Simulation summary

| Formula | Space group | Theory | Result |
|---|---|---|---|
| BaMg2Sb2 | P-3m1 | r2SCAN+rVV10 | linear strain along a (%) per 1% increase in volume 0.33; per cent change in c-axis length for a unit-cell volume change of 1 per cent 0.34 |
| ordered Mg0.5Cd0.5Se | P-4m2 | r2SCAN+rVV10 | linear strain along a (%) per 1% increase in volume 0.32; per cent change in c-axis length for a unit-cell volume change of 1 per cent 0.37 |
| CuMoO4-III | P-1 | r²SCAN | linear strain along a (%) per 1% increase in volume 0.54; percentage b-axis strain at 1% volumetric strain 0.17; per cent change in c-axis length for a unit-cell volume change of 1 per cent 0.46 |
| YMoN3 | C2/c | r²SCAN | linear strain along a (%) per 1% increase in volume 0.37; percentage b-axis strain at 1% volumetric strain 0.50; per cent change in c-axis length for a unit-cell volume change of 1 per cent 0.39 |